MgCu5Al2 in P4/mmm by DFT-r2SCAN -> ε$_2$^inter(0.5 eV) 36, ε$_2$^inter(0.75 eV) 11, ε$_2$^inter(1 eV) 5.8, ε$_2$^inter(1.25 eV) 2.8, ε$_2$^inter(1.5 eV) 2.1, ε$_2$^inter(2 eV) 7.6